Calculated properties

| formula | symmetry | functional | lowest zone-center optical phonon frequency (negative if imaginary) [cm⁻¹] | relative permittivity ε$_{r}$ (electronic contribution, averaged over directions) | orientationally averaged refractive index in the long-wavelength limit |
|---|---|---|---|---|---|
| RaInO$_{6}$I | P312 | r2SCAN+D4 | 80.07 | 3.201 | 1.789 |